{"compound": "CaAgAsO4", "space_group": "Cmcm", "method": "GW (G₀W₀@r2SCAN)", "quasiparticle weight at valence top": 0.78, "quasiparticle weight at conduction bottom": 0.84}
{"compound": "stannite-type Cu2CdSnTe4", "method": "GW (G₀W₀@HSE06)", "quasiparticle weight at valence top": 0.74, "quasiparticle weight at conduction bottom": 0.78}
{"compound": "AgInSeS", "space_group": "Cc", "method": "GW (G₀W₀@r2SCAN)", "quasiparticle weight at valence top": 0.75, "quasiparticle weight at conduction bottom": 0.78}
{"compound": "ordered PbZr0.5Ti0.5O3", "space_group": "I4mm", "method": "GW (G₀W₀@r2SCAN)", "quasiparticle weight at valence top": 0.77, "quasiparticle weight at conduction bottom": 0.83}
{"compound": "TiTa2O6", "space_group": "P42/mnm", "method": "GW (G₀W₀@r2SCAN)", "quasiparticle weight at valence top": 0.63, "quasiparticle weight at conduction bottom": 0.72}
{"compound": "ordered AgInTe1.5S0.5", "space_group": "C2", "method": "GW (G₀W₀@r2SCAN)", "quasiparticle weight at valence top": 0.74, "quasiparticle weight at conduction bottom": 0.77}
{"compound": "Ba2Cu3VS6", "space_group": "C2/c", "method": "GW (G₀W₀@r2SCAN)", "quasiparticle weight at valence top": 0.69, "quasiparticle weight at conduction bottom": 0.66}